Simulation summary

1. hexagonal Mn3Sn (space group P63/mmc): DFT (r2SCAN) maximum ρλ over the transport axes 27.2 ×10⁻¹⁶ Ω m²
2. C12H16N4NiO4S (space group C2/c, #15): r2SCAN+rVV10 net magnetization 0.05 μB per atom
3. 1T-PtS2 (space group P-3m1), at 600 K: r2SCAN+rVV10 κ-weighted median phonon group velocity for transport along the least conductive direction 1.0 km/s, τ_median of heat carriers along the axis of smallest κ 47 ps
4. ML GeSe in contact with Ta(110): r2SCAN+rVV10 (remark: the sheet didn't stay whole) work of adhesion W_adh for rigid separation 4.616 J m-2, height of the monolayer above the substrate surface 2.048 Å, contact work function 4.963 eV, change in vacuum level upon adsorption of the 2D material 0.291 eV
5. Br6 K1 Mo1 (space group C2/c, #15): DFT (r2SCAN) mean Mo spin magnetic moment including the spin polarization it induces 1 μ_B
6. SrPtGa3 (space group Cmcm): DFT (r2SCAN) L* value 82, CIE a* 0.00, colour coordinate b* 8, CIELAB chroma C* 8
7. yttrium indium oxide (space group Pnma, #62), under biaxial strain of -1.6% in the (010) plane: DFT (r2SCAN) longest In–neighbour distance in the first coordination sphere 2.246 Å, ε⊥ (normal to the (010) plane) 2.345 %
8. In1 Ru2 Y2 (space group Immm, #71): DFT (r2SCAN) interband part of Im ε(ω) at a photon energy of 3 eV 14, interband part of Im ε(ω) at a photon energy of 5 eV 6.1
9. cristobalite-type BPO4 (space group I-4): DFT (PBEsol) computed Eg^dir 7.54 eV
10. Ce2 Ge2 O1 Sr2 (space group I4/mmm, #139): DFT (r2SCAN) volume per atom 27.5 Å^3/atom
11. N3 Sr2 Ta1 (space group C2/c, #15), C atom occupying a N lattice site, on the 4e position, fractional coordinates 0, 0.58, 0.25: hybrid DFT (HSE06) trap level Et − Ev (+3/+2) 0.97 eV, trap depth Ec − Et (+3/+2) 2.54 eV, trap level Et − Ev (+2/-1) 1.14 eV, trap depth Ec − Et (+2/-1) 2.37 eV
12. B20 MnSi (space group P213), +1% biaxial strain in the (110) plane: DFT (r2SCAN) net magnetization 1.00 μB per atom; vs experiment: unstrained MnSi (P213): saturation moment per atom = 0.2 μB (magnetization measurement)
13. Al1 Co2 Ga1(111) surface (space group Fm-3m, #225), terminated by half a plane of Al over Co: DFT (r2SCAN) surface energy 2.45 J m-2
14. Al4 Au1 La2 Pt3 (space group P-4m2, #115): DFT (r2SCAN) unscreened plasma energy of the conduction electrons 4.50 eV, lowest of the three principal unscreened plasma energies 2.99 eV, lowest bulk plasmon energy 13.16 eV, quasi-static Q_LSPR (−ε1/ε2) at 633 nm 0.64, solar absorptance αs (opaque) 36 %, VLT (10 nm film) 35 %
15. lithium nitride hydride (space group I41/a, #88), n-type carriers: r2SCAN + SOC S at carrier concentration 1e+18 cm⁻³ and T = 900 K -615 μV K⁻¹, S at carrier concentration 1e+19 cm⁻³ and T = 900 K -420 μV K⁻¹, S at carrier concentration 1e+20 cm⁻³ and T = 900 K -249 μV K⁻¹, S at carrier concentration 1e+21 cm⁻³ and T = 900 K -157 μV K⁻¹
16. Fe1 Ni1 S4 (space group P21/c, #14): DFT (r2SCAN) average vibrational frequency of the nickel atoms 185 cm^-1, average vibrational frequency of the iron atoms 264 cm^-1, average vibrational frequency of the sulfur atoms 315 cm^-1
17. C4H5LiO2 (space group C2/c), holes: HSE06 + SOC S at carrier concentration 1e+18 cm⁻³ and T = 900 K 722 μV K⁻¹, S at carrier concentration 1e+19 cm⁻³ and T = 900 K 524 μV K⁻¹, S at carrier concentration 1e+20 cm⁻³ and T = 900 K 326 μV K⁻¹
18. Mo1 W1 (space group Cmmm, #65): DFT (r2SCAN) optical absorption per unit volume of a small spherical particle in water between 400 and 700 nm 9.5 μm²/μm³, optical absorption per unit volume of a small spherical particle in water between 700 and 1350 nm 5.1 μm²/μm³
19. Cl6 Fr2 Rb1 Sc1 (space group Fm-3m, #225): r2SCAN+rVV10 E_hull 6 meV/atom, density 3.87 g/cm³, ΔHf (incl. SOC) -2.445 eV per atom
20. 14H-silicon carbide (space group P3m1, #156), T/K = 300: DFT (r2SCAN) cubic anharmonic force as a percentage of the harmonic force at classical thermal displacements 10, percent 4-phonon contribution to τ⁻¹ of heat-carrying phonons 1, percentage of lattice thermal conductivity from wave-like tunnelling 1
21. Cs3NaMn2I9 (space group P-3m1): r2SCAN+U+rVV10 DOS at EF with SOC 0.34 per eV per atom
22. Ga2 Ru1 Y8 (space group C2/m, #12): DFT (r2SCAN) DOS at the Fermi level 0.65 per eV per atom
23. C2 Ta1 Ti1 (space group P4/mmm, #123), neutral Ta monovacancy, Ta-rich conditions: DFT (r2SCAN) (remark: ends as Ti on Ta's site beside a vacancy of Ti) change in total magnetic moment 0.0 μ_B
24. Ga5 La1 Zn2 (space group Immm, #71): DFT (r2SCAN) 5d-projected electron count per La site in the occupied bands 2.2, lanthanum 5d band centre (filled states only, Fermi level at zero) -2.87 eV, 4f-projected electron count per La site in the occupied bands 0.2, lanthanum 4f band centre (filled states only, Fermi level at zero) -1.48 eV, 3d-projected electron count per Zn site in the occupied bands 9.9, zinc 3d band centre (filled states only, Fermi level at zero) -8.25 eV
25. Au1 Cr4 Ga1 S8 (space group F-43m, #216): DFT (r2SCAN) E_hull 7 meV/atom, cohesive energy Ec 4.05 eV per atom, density 4.75 g/cm³, ΔHf (incl. SOC) -0.921 eV per atom
26. antiperovskite tetrairon nitride: DFT (r2SCAN) enthalpy of formation -0.06 eV per atom; vs experiment: formation enthalpy = -2.6 kcal/mol (γ' face-centred cubic)
27. crystalline Pt3Al/HfO2, with 7 O/nm² at the interface: DFT (r2SCAN) (remark: a learned potential made the glass) vacuum work function of the separated metal slab 5.635 eV, work of adhesion Wad for rigid separation 3.263 J m-2
28. θ-manganese mononitride (space group I4/mmm, #139), uniaxial strain ∥ [110]: +3%: DFT (PBEsol) volume per atom 8.6 Å^3/atom
29. C16H10BrNO4 (space group P-1, #2): r2SCAN + SOC Eg (r2SCAN+SOC) 2.02 eV
30. Ag1 Mn1 S4 Sn1(001) surface (space group Imma, #74), terminated by 2 S over 2 Sn, from the bulk band edges: hybrid DFT (HSE06) surface electron affinity 5.76 eV
31. Au1 In1 Ni2 Sn4 (space group P-3m1, #164): hybrid DFT (HSE06) volume per atom 20.6 Å^3/atom
32. Ca1 Ge1 Se2 (space group Pm, #6), hole carriers: HSE06 + SOC S at carrier concentration 1e+18 cm⁻³ and T = 300 K 345 μV K⁻¹, S at carrier concentration 1e+19 cm⁻³ and T = 300 K 175 μV K⁻¹, S at carrier concentration 1e+20 cm⁻³ and T = 300 K 91 μV K⁻¹, S at carrier concentration 1e+21 cm⁻³ and T = 300 K 34 μV K⁻¹